Simulation summary

crystal  method  result
TiH₂ (101) on a SnSe₂ (0001) substrate  r2SCAN+rVV10  shortest nearest-neighbour distance across the interface 2.31 Å; interface dipole potential -1.29 eV
Sr₂Si (100) on a SiO₂ (001) (I4̄2d) substrate  r2SCAN+rVV10  shortest nearest-neighbour distance across the interface 2.25 Å
trigonal GeO₂ (101̄0) on an AlPO₄ (101̄0) substrate  r2SCAN+rVV10  shortest nearest-neighbour distance across the interface 1.70 Å
TiSb₂ (101) on an Y₂SiO₅ (201̄) substrate  r2SCAN+rVV10  shortest nearest-neighbour distance across the interface 1.86 Å; interface dipole potential 0.91 eV
LiZn (111) on a t-ZrO₂ (101) substrate  r2SCAN+rVV10  shortest nearest-neighbour distance across the interface 1.82 Å; interface dipole potential -0.899 eV
HoTl (100) on a FeS₂ (100) substrate  r2SCAN+rVV10  shortest nearest-neighbour distance across the interface 2.53 Å; interface dipole potential -1.29 eV
Cu₂GeS₃ (010) on a CrSi₂ (101̄0) substrate  r2SCAN+rVV10  shortest nearest-neighbour distance across the interface 2.16 Å
NiGe (001) on a Bi₂SiO₅ (100) substrate  r2SCAN+rVV10  shortest nearest-neighbour distance across the interface 1.85 Å
FeCo (110) on a KZnF₃ (110) substrate  r2SCAN+rVV10  shortest nearest-neighbour distance across the interface 2.10 Å; interface dipole potential 0.0477 eV
Im-3m Nb(110) on R-3m Bi2Se3(0001)  r2SCAN+rVV10  shortest nearest-neighbour distance across the interface 2.53 Å; interface dipole potential -0.343 eV
P42/mnm RuO2(110) on C2221 Y3TaO7(110)  r2SCAN+rVV10  shortest nearest-neighbour distance across the interface 1.88 Å; interface dipole potential 0.31 eV
I41md NbAs(001) on P-62m Pt2Ge(10-11)  r2SCAN+rVV10  shortest nearest-neighbour distance across the interface 2.67 Å